First-principles data

When strontium erbium bismuth oxide (Sr2ErBiO6) (P21/c, no. 14) is calculated with DFT (r2SCAN), the unit cell volume is 293.0 Å³ and the number of atoms in the cell is 20. When silver gallium oxide (AgGa5O8) (F-43m, no. 216) is calculated with DFT (r2SCAN), the unit cell volume is 609.3 Å³, the number of formula units Z is 4 and the volume per atom is 10.88 Å³.